{"formula": "Ba2Ta15O32", "sg": "R-3", "xc": "MACE-MPA-0 (machine-learned potential)", "bulk modulus [GPa]": 134}
{"formula": "ZnMo8O10", "sg": "I41md", "xc": "r2SCAN", "bulk modulus [GPa]": 232}
{"formula": "orthorhombic K2Te3", "sg": "Pnma, No. 62", "xc": "r²SCAN+rVV10", "bulk modulus [GPa]": 18}
{"formula": "monoclinic InLaO3", "sg": "P2_1/m, No. 11", "xc": "r2SCAN", "bulk modulus [GPa]": 91}
{"formula": "monoclinic ordered Ba0.5Sr0.5Zn2O3", "sg": "C2/m, No. 12", "xc": "MACE-MPA-0+D3(BJ) (machine-learned potential)", "bulk modulus [GPa]": 122}
{"formula": "monoclinic SnY3Se2", "sg": "C2/c, No. 15", "xc": "r2SCAN", "bulk modulus [GPa]": 70}
{"formula": "trigonal Zn2Ag4Mg2Ba3", "sg": "P-3m1, No. 164", "xc": "r2SCAN", "bulk modulus [GPa]": 33}
{"formula": "tetragonal CuPdNb3", "sg": "I4mm, No. 107", "xc": "r2SCAN", "bulk modulus [GPa]": 183}
{"formula": "monoclinic Cs3NpO4(OH)2·3H2O", "sg": "C2/c, No. 15", "xc": "r2SCAN", "bulk modulus [GPa]": 26}
{"formula": "cubic SnPd2Tm", "sg": "Fm-3m, No. 225", "xc": "r2SCAN", "bulk modulus [GPa]": 126}
{"formula": "orthorhombic Mo8V3Ta", "sg": "Cmmm, No. 65", "xc": "r2SCAN", "bulk modulus [GPa]": 249}
{"formula": "tetragonal Al2CuAgTe4", "sg": "I-42m, No. 121", "xc": "PBEsol", "bulk modulus [GPa]": 54}
{"formula": "Ir2Zn2B", "sg": "Cmcm", "xc": "r2SCAN", "bulk modulus [GPa]": 217}
{"formula": "monoclinic GaLa2N3", "sg": "C2/c, No. 15", "xc": "r2SCAN", "bulk modulus [GPa]": 132}
{"formula": "cubic Zn3PdSc", "sg": "Pm-3m, No. 221", "xc": "r2SCAN", "bulk modulus [GPa]": 107}
{"formula": "Hf3NbN4", "sg": "P-6m2", "xc": "PBEsol", "bulk modulus [GPa]": 292}
{"formula": "rhombohedral Ni2YGe", "sg": "R-3m, No. 166", "xc": "SevenNet-l3i5 (machine-learned potential)", "bulk modulus [GPa]": 108}
{"formula": "rhombohedral Al2GaAg2", "sg": "R-3m, No. 166", "xc": "r2SCAN", "bulk modulus [GPa]": 93}
{"formula": "rhombohedral Cr3CaRbCs3Br6Cl6", "sg": "R-3, No. 148", "xc": "r²SCAN+rVV10", "bulk modulus [GPa]": 33}
{"formula": "triclinic W3Ca3N5", "sg": "P-1, No. 2", "xc": "r2SCAN", "bulk modulus [GPa]": 116}
{"formula": "orthorhombic Al6RhNi2Co2Ru", "sg": "Pmm2, No. 25", "xc": "PBEsol", "bulk modulus [GPa]": 190}
{"formula": "orthorhombic Ga3Ir2La", "sg": "Cmcm, No. 63", "xc": "r2SCAN", "bulk modulus [GPa]": 135}
{"formula": "cubic AgNi3O", "sg": "Pm-3m, No. 221", "xc": "r2SCAN", "bulk modulus [GPa]": 156}
{"formula": "cubic FeTi", "sg": "Pm-3m, No. 221", "xc": "vdW-DF3-opt2", "bulk modulus [GPa]": 205}